Computed values

r2SCAN gives triclinic RuFeSr2O6 (P-1, No. 2) a net magnetic moment of 0.00 μB/formula unit.
r2SCAN predicts that cubic OsSrRa2O6 (Fm-3m, No. 225) has a net magnetic moment of 0.00 μB/formula unit.
HSE06 predicts that tetragonal Pd7Co (I4/mmm, No. 139) has a net moment per formula unit of 4.88 μB.
r2SCAN gives monoclinic AuFeSc4 (C2/c, No. 15) a total spin moment per formula unit of 0.00 μB.
PBEsol predicts that hexagonal ReAuN2 (P63/mmc, No. 194) has a magnetic moment of 0.00 μB per formula unit.
N12 gives MoGaO3 (C2/c) (remark: not the ground state) a total spin moment per formula unit of 3.00 μB.
PBE predicts that cubic ZrNiF6 (Fm-3m, No. 225) (remark: other calculations of this phase find no net moment) has a net moment of 2.0 μB per formula unit.
r2SCAN+U predicts that trigonal MoAgNaF6 (P-31c, No. 163) (remark: the magnetic order is undecided) has a net moment of 2.00 μB/formula unit.
r2SCAN+U gives orthorhombic MnPbSrS4 (Fdd2, No. 43) a net magnetic moment of 0.00 μB per formula unit.
LDA+U gives rhombohedral NiCl3 (nickel trichloride) (R-3, No. 148) (remark: other calculations of this phase find no net moment) a net magnetic moment of 1.0 μB/formula unit.
r2SCAN+rVV10 predicts that trigonal ScY4N4F2 (P-3m1, No. 164) has a magnetic moment of 0.00 μB per formula unit.
r2SCAN gives hexagonal CuSr (P6/mmm, No. 191) a total spin moment per formula unit of 0.00 μB.
PBE gives Au3Al4 (I-43d) a total spin moment of 0.00 μB/formula unit.
r2SCAN predicts that cubic TiCa6O8 (Fm-3m, No. 225) has a total spin moment of 0.00 μB per formula unit.
r2SCAN predicts that tetragonal Zr6ON2 (P42/mnm, No. 136) has a magnetic moment of 0.00 μB per formula unit.
PBE gives tetragonal Co2NbP (I41/amd, No. 141) a total spin moment of 0.00 μB per formula unit.
r2SCAN+D3(BJ) gives rhombohedral V4SeS7 (R3m, No. 160) (remark: another spin order may be lower) a net magnetic moment of 4.03 μB/formula unit.
optB86b-vdW gives B1 gadolinium arsenide a net moment of 6.99 μB per formula unit.
r2SCAN+rVV10 predicts that K5AgBi2 (R-3m) has a net magnetic moment of 0.00 μB/formula unit.
N12-SX predicts that CdNiF4 (Cmmm) (remark: other calculations of this phase find no net moment) has a total spin moment of 2.00 μB/formula unit.
PBE+U gives LiFeSiO4 (Pnma) a magnetic moment per formula unit of 0.00 μB.
r2SCAN predicts that MnNiP6 (C2/m) has a magnetic moment of 1.0 μB/formula unit.
r2SCAN gives HgBrF2 (P21/c) a net moment of 0.00 μB per formula unit.
rev-vdW-DF2 gives tetragonal SnS (tin monosulfide) (P4/nmm, No. 129) a total magnetic moment of 0.00 μB per formula unit.
r2SCAN+rVV10 gives rhombohedral Sn4Ag3KSi6As12 (R3m, No. 160) a total magnetic moment per formula unit of 0.00 μB.
LDA gives rhombohedral OsTaLi2O6 (R3, No. 146) (remark: other calculations of this phase find no net moment) a net moment per formula unit of 1.63 μB.
r2SCAN+rVV10 gives rhombohedral PuAc3K3Se8 (R-3m, No. 166) a magnetic moment per formula unit of 0.00 μB.
LAK gives cubic Ni2SiO4 (nickel orthosilicate) (Fd-3m, No. 227) a magnetic moment per formula unit of 4.00 μB.
r2SCAN gives orthorhombic TiPb15O17 (Pmm2, No. 25) a net moment per formula unit of 0.00 μB.
LDA predicts that orthorhombic Co3NiB2 (Fmm2, No. 42) (remark: other calculations of this phase find no net moment) has a magnetic moment of 1.97 μB/formula unit.
r2SCAN predicts that CrCoB8 (P2/m) has a magnetic moment of 0.00 μB per formula unit.
PBE gives Mg2CdZn2CuO6 (Cm) (remark: another spin order may be lower) a net moment per formula unit of 1.00 μB.